Calculated properties

compound; space group; method; result
SrPbF6; P312, no. 149; rev-vdW-DF2; "unit cell volume 147.6 Å³; number of formula units Z 1"
Zn3Al; C2/m, no. 12; optB88-vdW; unit cell volume (Z = 2) 122.2 Å³
Ta3Ti2W; Cmmm, no. 65; r²SCAN; "unit cell volume 207.8 Å³; number of atoms in the cell 12"
cubic SrHfO3; Pm-3m; PBEsol; "unit cell volume 69.21 Å³; number of atoms in the cell 5"
NaBiCu23As7S32; P-42m, no. 111; HSEsol; unit cell volume (Z = 1) 1167 Å³
HgBe4Te5; I-4, no. 82; HSEsol; "unit cell volume 476.8 Å³; number of atoms in the cell 20; volume per atom 23.84 Å³"
AgCuAl2; Cm, no. 8; PBE; unit cell volume (Z = 2) 123.0 Å³
CaRh2GaSi; I4mm, no. 107; r2SCAN+D3(BJ); "unit cell volume (Z = 2) 170.6 Å³; volume per atom 17.06 Å³"
SiGeN2O; P21; PBEsol; "unit cell volume 129.0 Å³; number of atoms in the cell 10; volume per atom 12.90 Å³"
Rb2Sn4Cl5Br5; Cm, no. 8; PBE; "unit cell volume 1072 Å³; number of formula units Z 2"
TiNb2C2; Immm, no. 71; HSE06; "unit cell volume 127.1 Å³; number of formula units Z 2; volume per atom 12.71 Å³"
CaRhGa6; P4/mmm, no. 123; r²SCAN; unit cell volume (8 atoms) 147.8 Å³
9R-BaRuO3; R-3m, no. 166; revPBE; "unit cell volume (hexagonal axes, 45 atoms) 652.0 Å³; volume per atom 14.49 Å³"
MgCdZnS3; Imm2, no. 44; PET-OMAD-S (machine-learned potential); "unit cell volume 264.8 Å³; number of atoms in the cell 12"
CdZn5S4Te2; P3m1, no. 156; Stillinger-Weber (force field); "unit cell volume (12 atoms) 282.5 Å³; volume per atom 23.54 Å³"
Zr4NiRu; I422, no. 97; r²SCAN; unit cell volume (Z = 2) 231.8 Å³
NbRu4Sn3; I4/mmm; r²SCAN; "unit cell volume 260.6 Å³; number of formula units Z 2"
Fe6Co2MnNi; P4mm, no. 99; PBEsol; "unit cell volume 109.4 Å³; number of formula units Z 1; volume per atom 10.94 Å³"
AgCrUS4; Imma, no. 74; r²SCAN; "unit cell volume 611.8 Å³; number of atoms in the cell 28"
ZrNiGe; Pnma, no. 62; PBEsol; unit cell volume (12 atoms) 182.7 Å³
Nb3S; Pm-3n; r²SCAN; unit cell volume (8 atoms) 129.2 Å³
ZnFe3Ga28N32; P3m1, no. 156; PBEsol; unit cell volume (Z = 1) 729.0 Å³
Cu2HgSnS2Se2; C2, no. 5; PBEsol; "unit cell volume 359.7 Å³; number of formula units Z 2"
ferberite (FeWO4); -; vdW-DF3-opt2; "unit cell volume 131.0 Å³; number of atoms in the cell 12"